compound & symmetry & case & method & remark & result & expt. \\
\hline
xenon & No. 229 & shear strain of +1.2% between the [001] and [110] directions & HSE06+BSE & - & lowest direct exciton binding energy 1.599 eV; energy of the first bright exciton 5.767 eV; 589 nm refractive index with excitonic contributions included 1.596 & Xe (solid, Fm-3m): exciton binding energy = 1.02 eV (depends on the exciton model applied); unstrained Xe (solid, Fm-3m): refractive index = 1.443 (at 546.1 nm, solid at the triple point) \\
Ga$_2$MoHf & No. 62 & - & r2SCAN & - & DOS at the Fermi level 0.39 per eV per atom & - \\
Sc$_2$Ni$_2$O$_7$ & No. 227 & point defect C$_{\mathrm{O}}$, Wyckoff site 48f, x = 0.34, y = 0.12, z = 0.12, chemical potentials fixed by the decomposition phases & r2SCAN with HSE06 band edges & further charges may be stable & ΔE$_f$(q = +3) with the Fermi energy at the VBM 1.98 eV & - \\
Sc2O2S & P63/mmc & at 300 K & r2SCAN & - & cutoff frequency for 50% of the phonon heat transport 136 cm-1; cutoff frequency for 90% of the phonon heat transport 279 cm-1 & - \\
NpSbBr$_6$ & No. 5 & - & r2SCAN+rVV10 & - & ΔE$_f$ -1.25 eV per atom & - \\
SrPtSi & P213 & holes & HSE06 + spin-orbit coupling & - & thermoelectric power (TEP) at 900 K with doping of 1e+18 per cubic centimetre 20 μV/K; thermoelectric power (TEP) at 900 K with doping of 1e+19 per cubic centimetre 20 μV/K; thermoelectric power (TEP) at 900 K with doping of 1e+20 per cubic centimetre 20 μV/K; thermoelectric power (TEP) at 900 K with doping of 1e+21 per cubic centimetre 21 μV/K & - \\
Mo$_2$SrH$_8$ & No. 8 & - & r2SCAN & - & ΔE$_f$ -0.13 eV per atom & - \\
PdCuTe$_3$ & No. 164 & - & r2SCAN & - & theoretical band gap E$_g$ 0.00 eV & - \\
CuCo$_2$Ti$_3$ & No. 123 & (001) in-plane biaxial strain of +1.5% & r2SCAN & - & softest optical mode frequency at q = 0 (negative if unstable) 113.8 cm-1 & - \\
CdAgLiSiSe$_3$Te & No. 1 & - & GW (G₀W₀@HSE06) & - & theoretical band gap E$_g$ 2.23 eV & - \\
Li3AgCl4 & R3m & -1% biaxial strain in the (0001) plane & PBEsol & without LO-TO splitting & ω$_{max}$(Γ) 414 cm-1 & - \\
RuFeTe4 & P2/m & temperature: 600 K & r2SCAN & - & lattice thermal conductivity along the a axis 8.9 W m⁻¹ K⁻¹; lattice thermal conductivity along [010] 9.6 W m⁻¹ K⁻¹; lattice thermal conductivity along the c axis 8.2 W m⁻¹ K⁻¹ & - \\